Calculated properties

Q: What does r²SCAN+rVV10 give for Ta2AlO6 (P42/mnm)?
A: The unit cell volume is 191.3 Å³, the number of atoms in the cell is 18 and the volume per atom is 10.63 Å³.

Q: What does r2SCAN meta-GGA give for Ca6ZnGa5 (Cmmm)?
A: The unit cell volume is 582.7 Å³ and the number of formula units Z is 2.

Q: What does MACE-MPA-0 (machine-learned potential) give for potassium orthostannate (#2)?
A: The unit cell volume is 381.2 Å³ and the number of atoms in the cell is 18.

Q: What does DFT (PBEsol) give for IrCo₄ (#139)?
A: The unit cell volume (10 atoms) is 111.9 Å³.

Task: estimate the r2SCAN meta-GGA result for CsTl4F5 (P4/n).
Answer: unit cell volume 452.8 Å³, number of atoms in the cell 20 and volume per atom 22.64 Å³

Q: What does PET-OMat-S (machine-learned potential) give for KCuSe (#194)?
A: The unit cell volume is 148.1 Å³ and the number of atoms in the cell is 6.

Task: estimate the r2SCAN meta-GGA result for Ga₇P₂As₂Sb₃ (#160).
Answer: unit cell volume (hexagonal axes, 42 atoms) 1032 Å³

Task: estimate the r2SCAN meta-GGA result for Pb₃Ge₄S₃Se₄ (#160).
Answer: unit cell volume (hexagonal axes, Z = 3) 1042 Å³ and volume per atom 24.82 Å³

Task: estimate the r2SCAN meta-GGA result for ZrTa₂N₄ (#63).
Answer: unit cell volume 313.0 Å³ and number of formula units Z 4

Q: What does HSE06 hybrid DFT give for SrMg2SnSi (I4mm)?
A: The unit cell volume (Z = 2) is 252.9 Å³ and the volume per atom is 25.29 Å³.

Task: estimate the r2SCAN meta-GGA result for BaY₃Ru (#194).
Answer: unit cell volume 338.7 Å³, number of atoms in the cell 10 and volume per atom 33.87 Å³

Task: estimate the r2SCAN meta-GGA result for Ba₂EuMoO₆ (#225).
Answer: unit cell volume (Z = 4) 617.6 Å³

Q: What does r2SCAN meta-GGA give for La₂Pd₁₂Si₇ (#147)?
A: The unit cell volume is 339.4 Å³ and the number of formula units Z is 1.

Task: estimate the PET-OMat-S (machine-learned potential) result for TaZr₂TiN₄ (#123).
Answer: unit cell volume 89.69 Å³ and number of formula units Z 1

Q: What does DFT (PBEsol) give for Pt₂SnSb (#187)?
A: The unit cell volume is 81.04 Å³ and the number of atoms in the cell is 4.

Task: estimate the SevenNet-0 (machine-learned potential) result for CuIn₂ (#225).
Answer: unit cell volume (12 atoms) 264.9 Å³

Q: What does r2SCAN meta-GGA give for La₂In (#194)?
A: The unit cell volume is 198.6 Å³ and the number of atoms in the cell is 6.

Q: What does DFT (PBE) give for elemental silver?
A: The unit cell volume (4 atoms) is 71.37 Å³ and the volume per atom is 17.84 Å³.

Q: What does DFT (PBEsol) give for C40 TaGe2 (P6422)?
A: The unit cell volume is 142.3 Å³, the number of atoms in the cell is 9 and the volume per atom is 15.81 Å³.

Q: What does GFN1-xTB (tight binding) give for Ge₂Si₃ (#12)?
A: The unit cell volume (20 atoms) is 457.7 Å³.

Task: estimate the r²SCAN+rVV10 result for CaGaAlSe4 (P4/nbm).
Answer: unit cell volume (Z = 2) 346.5 Å³

Task: estimate the DFT (PBE) result for Y2Co3 (Cmce).
Answer: unit cell volume (Z = 4) 351.8 Å³

Task: estimate the DFT (PBEsol) result for B7N3As2Sb2 (R3m).
Answer: unit cell volume (hexagonal axes, Z = 3) 481.7 Å³

Task: estimate the r²SCAN+rVV10 result for HfSSe (#156).
Answer: unit cell volume 71.20 Å³, number of atoms in the cell 3 and volume per atom 23.73 Å³